First-principles data

* Ca2RhNiGe2 (P-4m2): HSE unit-cell volume 118.8 Å³, number of formula units Z 1
* CuFeP2 (P21/m): GGA-PBEsol unit-cell volume 97.02 Å³, number of atoms in the cell 8
* Na1 Nb2 O7 Sc1 (C2, no. 5): HSE unit-cell volume (Z = 2) 320.0 Å³
* Cu1 Sb1 Ti1 (P6_3/mmc, no. 194): GGA-PBEsol unit-cell volume 99.75 Å³, number of formula units Z 2
* B24 Pt1 Ru15 (P3m1, no. 156): r²SCAN unit-cell volume 377.6 Å³, number of atoms in the cell 40
* Fe1 Mn1 (P-3m1, no. 164): MEAM (force field) unit-cell volume 48.30 Å³, number of formula units Z 2
* Al1 W4 (I4/m, no. 87): GGA-PBEsol unit-cell volume (Z = 2) 154.6 Å³
* Pt2 Tl1 Y1 (P6_3/mmc, no. 194): r²SCAN unit-cell volume (Z = 2) 165.8 Å³
* RbAgS3 (C2/c): GGA-PBEsol unit-cell volume (Z = 4) 514.0 Å³
* Co2 Li1 Ni2 (I4/mmm, no. 139): r²SCAN unit-cell volume 110.7 Å³, number of atoms in the cell 10, volume per atom 11.07 Å³
* Ga1 N3 Sc2 (P-3m1, no. 164): SevenNet-0 (machine-learned potential) unit-cell volume (Z = 2) 130.2 Å³, volume per atom 10.85 Å³
* La2 N1 O3 Pt2 (Fmmm, no. 69): HSE unit-cell volume (32 atoms) 462.3 Å³
* LaAl (Cmcm): RPBE unit-cell volume 437.3 Å³, number of atoms in the cell 16
* Ag1 P2 S6 W1 (P2/c, no. 13): rev-vdW-DF2 unit-cell volume (20 atoms) 396.2 Å³
* Ba1 Mn1 O8 Sb2 (C2/m, no. 12): HSE unit-cell volume (24 atoms) 369.7 Å³
* paraelectric LiNbO3: SevenNet-0 (machine-learned potential) unit-cell volume (hexagonal axes) 334.7 Å³, number of formula units Z 6
* rhombohedral Ni3S2: HSE unit-cell volume (hexagonal axes, 15 atoms) 196.5 Å³, volume per atom 13.10 Å³
* Fe1 Ni1 Y2 (P4/mmm, no. 123): GGA-PBEsol unit-cell volume (Z = 1) 73.94 Å³
* C1 Si1 (P4_2/mnm, no. 136): GGA-PBEsol unit-cell volume 86.39 Å³, number of atoms in the cell 8
* PdZn2 (P6222): r²SCAN unit-cell volume 126.3 Å³, number of atoms in the cell 9
* Co4H (Pm-3m): r²SCAN unit-cell volume (Z = 1) 44.95 Å³, volume per atom 8.990 Å³
* Al3 As2 Bi5 In4 (R3m, no. 160): PET-OMat-S (machine-learned potential) unit-cell volume (hexagonal axes) 1436 Å³, number of formula units Z 3
* Cr2 O6 Ti1 (C2/c, no. 15): GGA-PBE unit-cell volume 394.6 Å³, number of atoms in the cell 36
* Heusler Co2NbAl (Fm-3m, no. 225): r²SCAN unit-cell volume 208.8 Å³, number of atoms in the cell 16